Computed values

PET-OMAD-S (machine-learned potential) predicts that Ta$_4$Mo (R-3m, rhombohedral) has a cell volume V (hexagonal axes) of 256.8 Å³ and a number of formula units Z of 3.
DFT (r2SCAN) predicts that Be2PdO4 (Cmmm) has a unit cell volume (14 atoms) of 118.3 Å³.
r²SCAN+U gives Ba8Sr2Mg2Al2OsTa2W3O30 (Immm) a volume of the conventional unit cell of 1290 Å³ and a number of atoms in the cell of 100.
r²SCAN+SOC gives VMo$_7$ (P4/mmm, tetragonal) a unit-cell volume of 122.7 Å³ and a number of formula units Z of 1.
r²SCAN+rVV10 gives HfTiGe$_2$O$_8$ (Pmmm, orthorhombic) a conventional cell volume of 124.5 Å³ and a number of formula units Z of 1.
PET-MAD-S 1.6 (machine-learned potential) gives SrN$_6$ (Fddd, orthorhombic) a unit cell volume (56 atoms) of 837.4 Å³.
optB86b-vdW gives HfTiTe (P4/nmm, tetragonal) a cell volume (Z = 2) of 135.1 Å³.
rVV10 gives Nb$_3$RuCN$_2$ (I4mm, tetragonal) a unit cell volume (Z = 2) of 170.0 Å³.
DFT (r2SCAN) gives NbW$_2$AlC$_2$ (P6$_3$/mmc, hexagonal) a unit cell volume of 151.9 Å³ and a number of atoms in the cell of 12.
DFT-PBE predicts that Mn3NiN (Pm-3m) (remark: doubtful) has a unit cell volume of 56.54 Å³, a number of atoms in the cell of 5 and a volume per atom of 11.31 Å³.
DFT-PBE predicts that clinoenstatite (magnesium metasilicate) has a unit cell volume of 432.6 Å³ and a number of atoms in the cell of 40.
DFT (r2SCAN) gives PdSn2 (I41/acd) a volume of the conventional unit cell of 1048 Å³ and a number of atoms in the cell of 48.
DFT (LDA) gives Ti5FeZn4 (P4/mmm) a cell volume V (10 atoms) of 139.2 Å³.
DFT (LDA) predicts that GeBiSbS$_4$ (R3m, rhombohedral) has a cell volume V (hexagonal axes) of 465.0 Å³, a number of formula units Z of 3 and a volume per atom of 22.14 Å³.
r²SCAN+U gives LaCu$_7$O$_{12}$ (Im-3, cubic) a volume of the unit cell of 389.2 Å³, a number of formula units Z of 2 and a volume per atom of 9.730 Å³.
DFT (r2SCAN) gives Mn$_4$FeSb$_4$ (Imm2, orthorhombic) a unit cell volume (18 atoms) of 357.1 Å³.
DFT-PBEsol gives LiSi$_2$N$_3$ (Cmc2$_1$, orthorhombic) a unit cell volume (24 atoms) of 233.6 Å³ and a volume per atom of 9.733 Å³.
DFT (r2SCAN) gives Cs$_6$TaNbPo$_8$ (P-43m, cubic) a cell volume of 827.4 Å³, a number of atoms in the cell of 16 and a volume per atom of 51.71 Å³.
DFT (r2SCAN) predicts that Hf$_4$V$_3$Mn$_5$ (Amm2, orthorhombic) has a unit cell volume (Z = 2) of 377.3 Å³.
DFT (r2SCAN) gives Ti$_3$CuAl$_8$ (P4/mmm, tetragonal) a cell volume V (Z = 1) of 181.4 Å³ and a volume per atom of 15.12 Å³.
DFT (r2SCAN) gives ordered Mg$_{0.75}$Hg$_{0.25}$ (P6$_3$/mmc, hexagonal) a cell volume V (8 atoms) of 173.0 Å³.
PET-OMat-S+D3(BJ) (machine-learned potential) predicts that CsKPb$_2$As$_2$ (P3m1, trigonal) has a unit cell volume of 209.1 Å³ and a number of formula units Z of 1.
PET-OMat-S (machine-learned potential) predicts that Ta$_5$W (Cmmm, orthorhombic) has a unit cell volume (12 atoms) of 214.4 Å³ and a volume per atom of 17.87 Å³.
DFT (LDA) predicts that MgPb$_5$SSe$_5$ (P2/m, monoclinic) has a volume of the unit cell of 307.0 Å³, a number of formula units Z of 1 and a volume per atom of 25.59 Å³.